r²SCAN+rVV10 run on C3H6AgClN4 (Pnma) finished: cell volume V (60 atoms) = 642.0 Å³
PET-OMat-S (machine-learned potential) run on TiW5N6 (C2/m) finished: unit-cell volume (Z = 2) = 258.2 Å³
PBEsol run on TiO2 (P3221) finished: unit cell volume (Z = 3) = 177.3 Å³, volume per atom = 19.70 Å³
PBE run on Föppl-structure LiO finished: unit cell volume = 66.48 Å³, number of atoms in the cell = 8, volume per atom = 8.310 Å³
r²SCAN run on Heusler TmAg2In finished: unit cell volume (Z = 4) = 336.0 Å³, volume per atom = 21.00 Å³
r²SCAN run on YPdGa2 (R-3m) finished: conventional cell volume (hexagonal axes, 12 atoms) = 231.9 Å³
r²SCAN+rVV10 run on K2Ag2TeSe4 (C2/m) finished: unit cell volume = 473.0 Å³, number of formula units Z = 2, volume per atom = 26.28 Å³
r²SCAN+rVV10 run on K3PrDy2S6 (C2/m) finished: cell volume V (Z = 2) = 629.5 Å³, volume per atom = 26.23 Å³
r²SCAN+D4 run on Ti2GaN (P63/mmc) finished: cell volume V (Z = 2) = 102.3 Å³
r²SCAN run on L12 MnPt3 (Pm-3m) finished: unit cell volume (Z = 1) = 59.72 Å³
LDA+U run on C8H4Cr2Se8P2 (Cmce) finished: unit cell volume = 1829 Å³, number of atoms in the cell = 96, volume per atom = 19.05 Å³
r²SCAN+rVV10 run on La2SnO5 (C2/c) finished: cell volume V = 1103 Å³, number of formula units Z = 8